First-principles data

Crystal; Symmetry; Functional; Remark; Result
BaEr2O5Zn; Pnma; r2SCAN; 4f levels left out; "convex hull distance ΔE_hull 1 meV per atom; D_calc 8.46 g/cm3"
Li3PaS8Y3; R-3m; r2SCAN; -; "convex hull distance ΔE_hull 30 meV per atom; cohesive energy of the solid 5.19 eV per atom; D_calc 3.85 g/cm3; formation energy per atom including spin-orbit coupling -2.052 eV per atom"